Calculated properties

compound & symmetry & method & remark & result \\
\hline
CaZrN2 & R-3m & HSE & - & magnetic moment 0.00 μB per formula unit \\
Sr3TaF11 & Cmce & r²SCAN+rVV10 & - & total magnetic moment 0.00 μB per formula unit \\
PrMg$_{5}$ & P6/mmm & revTPSS & 4f moments left out & net moment per formula unit 0.00 μB \\
Ba$_{2}$Co$_{5}$Ge$_{4}$ & C2/m & GGA-PBEsol & other calculations of this phase find no net moment & total spin moment 1.38 μB per formula unit \\
Y2Zr2Cu7Al4 & Cmm2 & r²SCAN & - & total spin moment per formula unit 0.00 μB \\
Zr3P2Te & R-3m & GGA-PBEsol & - & magnetic moment 0.00 μB/formula unit \\
KGaTe2 & I-42d & r²SCAN & - & magnetic moment 0.00 μB/formula unit \\
Y2Ni16Zn & R3m & r²SCAN & - & total spin moment 7.18 μB/formula unit \\